We ran PBEsol on TiTaNiCu2 (space group P4/nmm) and found that its conventional cell volume is 133.8 Å³ and its number of formula units Z is 2.
When body-centered tetragonal indium metal is calculated with PET-MAD-S 1.6 (machine-learned potential), the cell volume V (2 atoms) is 52.02 Å³.